{"formula": "W4Ti3", "sg": "No. 166", "xc": "PBEsol", "unit cell volume (hexagonal axes, Z = 3) [Å³]": 329.4}
{"formula": "CsCl-type MgRh", "sg": "No. 221", "xc": "PBEsol", "unit cell volume [Å³]": 29.33, "number of atoms in the cell": 2}
{"formula": "Si2CGe", "sg": "No. 156", "xc": "rev-vdW-DF2", "unit cell volume (8 atoms) [Å³]": 124.8}
{"formula": "Al2Te2O7", "sg": "C2/c", "xc": "r²SCAN", "unit cell volume (Z = 4) [Å³]": 626.1}
{"formula": "In2Pd3Tm", "sg": "No. 164", "xc": "PBE", "unit cell volume [Å³]": 112.6, "number of atoms in the cell": 6, "volume per atom [Å³]": 18.76}
{"formula": "IrSF", "sg": "No. 166", "xc": "r2SCAN+rVV10", "unit cell volume (hexagonal axes, 18 atoms) [Å³]": 283.7}
{"formula": "CoSiO4", "sg": "No. 82", "xc": "r²SCAN", "unit cell volume (Z = 2) [Å³]": 205.6}
{"formula": "VAs2", "sg": "No. 12", "xc": "r²SCAN", "unit cell volume [Å³]": 192.1, "number of atoms in the cell": 12}
{"formula": "CaMgF4", "sg": "No. 65", "xc": "SevenNet-l3i5 (machine-learned potential)", "unit cell volume [Å³]": 165.5, "number of formula units Z": 2}
{"formula": "GaP", "xc": "PBEsol", "unit cell volume (Z = 4) [Å³]": 160.9}
{"formula": "Tl2RhBr6", "sg": "Fm-3m", "xc": "r2SCAN+rVV10", "unit cell volume [Å³]": 1025, "number of atoms in the cell": 36}
{"formula": "Pt4MoW6Nb", "sg": "No. 6", "xc": "SevenNet-l3i5 (machine-learned potential)", "unit cell volume (Z = 1) [Å³]": 192.9, "volume per atom [Å³]": 16.08}
{"formula": "SnGe3", "sg": "P-4m2", "xc": "PBEsol", "unit cell volume [Å³]": 105.3, "number of atoms in the cell": 4, "volume per atom [Å³]": 26.33}
{"formula": "GeI2Cl", "sg": "No. 12", "xc": "r2SCAN+rVV10", "unit cell volume [Å³]": 616.5, "number of formula units Z": 4}
{"formula": "Hf2C", "sg": "No. 162", "xc": "PBEsol", "unit cell volume [Å³]": 142.2, "number of formula units Z": 3}
{"formula": "Ag8SO3", "sg": "No. 216", "xc": "r2SCAN+D3(BJ)-ATM", "unit cell volume (Z = 4) [Å³]": 941.1}
{"formula": "HfCsBr3", "sg": "No. 194", "xc": "PBEsol", "unit cell volume [Å³]": 312.3, "number of atoms in the cell": 10}
{"formula": "InTe", "sg": "Pm-3m", "xc": "LDA", "unit cell volume [Å³]": 54.33, "number of atoms in the cell": 2, "volume per atom [Å³]": 27.16}
{"formula": "AlIn2Sc2N5", "sg": "No. 107", "xc": "PBE", "unit cell volume (20 atoms) [Å³]": 233.4, "volume per atom [Å³]": 11.67}
{"formula": "SnO2(N2O4)", "sg": "P21", "xc": "r2SCAN+rVV10", "unit cell volume [Å³]": 913.7, "number of atoms in the cell": 72}
{"formula": "Al2NbNi", "sg": "No. 123", "xc": "r2SCAN+rVV10", "unit cell volume (Z = 1) [Å³]": 57.11}
{"formula": "ZnSi2O5", "sg": "No. 7", "xc": "r²SCAN", "unit cell volume (64 atoms) [Å³]": 860.2}
{"formula": "WHfSe8", "sg": "No. 89", "xc": "MACE-MPA-0 (machine-learned potential)", "unit cell volume [Å³]": 237.2, "number of formula units Z": 1, "volume per atom [Å³]": 23.72}
{"formula": "V2TaHfSi4", "sg": "No. 47", "xc": "PET-MAD-S 1.6 (machine-learned potential)", "unit cell volume (Z = 1) [Å³]": 117.6}
{"formula": "WVKO6", "sg": "No. 76", "xc": "r²SCAN", "unit cell volume (Z = 4) [Å³]": 528.5, "volume per atom [Å³]": 14.68}
{"formula": "TlHgBa3", "sg": "No. 63", "xc": "r2SCAN+rVV10", "unit cell volume [Å³]": 835.2, "number of atoms in the cell": 20, "volume per atom [Å³]": 41.76}
{"formula": "CuLi5S3", "sg": "No. 119", "xc": "r²SCAN", "unit cell volume (18 atoms) [Å³]": 267.7}
{"formula": "Ca2SiO4", "sg": "P-3m1", "xc": "r²SCAN", "unit cell volume [Å³]": 194.9, "number of formula units Z": 2, "volume per atom [Å³]": 13.92}
{"formula": "TiHfC", "sg": "No. 160", "xc": "PET-MAD-S 1.6 (machine-learned potential)", "unit cell volume (hexagonal axes, Z = 3) [Å³]": 132.3}
{"formula": "C10H12N2O4", "sg": "No. 2", "xc": "HSE06+D3", "unit cell volume (28 atoms) [Å³]": 243.9}
{"formula": "Li4VO2F3", "sg": "C2/m", "xc": "r2SCAN+U", "unit cell volume (40 atoms) [Å³]": 338.4, "volume per atom [Å³]": 8.460}
{"formula": "ZrSc4O", "sg": "No. 12", "xc": "r²SCAN", "unit cell volume [Å³]": 238.0, "number of formula units Z": 2}